Calculated properties

Crystal	Symmetry	Theory	Remark	Result	lab value
cubic strontium titanate (100)/monoclinic zinc diarsenide (100) stack	-	r2SCAN+rVV10	-	work of separation 0.63 J m-2; minimum interfacial distance 2.01 Å; interfacial dipole energy -0.42 eV	-
orthorhombic CuZnPtO₄	Imma	r2SCAN shifted to the HSE06 gap	-	absorption threshold for vertical transitions at α = 1 μm⁻¹ 2.94 eV; calculated onset–gap separation (E_onset − E_gap) 0.07 eV; absorption threshold for vertical transitions at α = 10 μm⁻¹ 3.07 eV; coefficient of direct absorption for 589 nm light 0.00 per μm; ideal PCE at 0.5 μm absorber thickness (direct transitions only) 5.2 %	-
cubic Ca₃Fe₄P₄	I4̄3m	DFT-r2SCAN	-	principal EFG component Vzz at the Ca site -5.22 ×10²¹ V/m²; EFG asymmetry parameter η at the Ca site 0.00; magnitude of the Ca quadrupole coupling constant 5.15 MHz; Ca NQR frequency ν_NQR (highest line) 1.10 MHz; principal EFG component Vzz at the Fe site -1.84 ×10²¹ V/m²; EFG asymmetry parameter η at the Fe site 0.00	-
trigonal RbSc(SeO₄)₂	P3̄	r2SCAN+SOC	-	magnitude of the valence-band spin splitting 0.00 meV; valence-band spin-splitting coefficient α 0.00 eV Å; spin splitting ΔCB 0.00 meV; conduction band spin splitting parameter αc 0.00 eV Å	-
CaF2-type CoSi₂	-	MACE-MPA-0 (a learned potential that was trained on PBE), at its own relaxed structure and not DFT's	-	formation energy from the elements -0.49 eV atom⁻¹	formation enthalpy -24.6 kcal/mol (298 K)
amorphous Si80Al20 oxide	-	r2SCAN+rVV10	a learned potential made the glass	density 2.306 g/cm^3; modulus of elasticity 72.5 GPa; mean cation coordination number 4.06; average nearest-neighbor bond length 1.650 Å; formation energy -3.00 eV atom⁻¹	-
orthorhombic nickel monosilicide (011)/monoclinic vanadium pentoxide (001) stack	-	r2SCAN+rVV10	this method failed a lab check: work of separation	work of separation 1.44 J m-2	-
rhombohedral SrK₆F₈	R3̄	HSE06+BSE	-	Eb (lowest direct exciton) 1.525 eV; excitation energy of the lowest-lying bright excitonic state 6.000 eV; refractive index at λ = 589 nm from the Bethe–Salpeter equation 1.492	-